{"formula": "C10H16CdN2O4S4", "sg": "#2", "xc": "r²SCAN+rVV10", "ΔE_hull [meV/atom]": 218, "cohesive energy (E_coh) [eV/atom]": 4.32, "mass density [g cm⁻³]": 1.98}
{"formula": "CaB3O4(OH)3", "sg": "P21/c", "xc": "r²SCAN", "ΔE_hull [meV/atom]": 0.0, "cohesive energy (E_coh) [eV/atom]": 5.69, "mass density [g cm⁻³]": 2.57}
{"formula": "NaPb2PuBr8", "sg": "P-1", "xc": "r²SCAN+U", "ΔE_hull [meV/atom]": 21, "mass density [g cm⁻³]": 5.11}
{"formula": "C12H15NO2", "sg": "P21", "xc": "r²SCAN+rVV10", "ΔE_hull [meV/atom]": 141, "cohesive energy (E_coh) [eV/atom]": 4.81, "mass density [g cm⁻³]": 1.40}
{"formula": "PbMgBr4", "sg": "P2/m", "xc": "r²SCAN+rVV10", "ΔE_hull [meV/atom]": 48, "cohesive energy (E_coh) [eV/atom]": 3.14, "mass density [g cm⁻³]": 4.95, "heat of formation with spin-orbit effects included [eV/atom]": -1.286}
{"formula": "cesium lithium gadolinium oxide CsLiGd2O4", "sg": "#63", "xc": "r²SCAN", "ΔE_hull [meV/atom]": 0.0, "cohesive energy (E_coh) [eV/atom]": 5.66, "mass density [g cm⁻³]": 6.82}
{"formula": "CsCdScO3", "sg": "Cmcm", "xc": "r²SCAN", "ΔE_hull [meV/atom]": 10, "cohesive energy (E_coh) [eV/atom]": 4.74, "mass density [g cm⁻³]": 5.69}
{"formula": "C13H15NO4S", "sg": "#4", "xc": "r²SCAN+rVV10", "ΔE_hull [meV/atom]": 208, "cohesive energy (E_coh) [eV/atom]": 4.80, "mass density [g cm⁻³]": 1.48}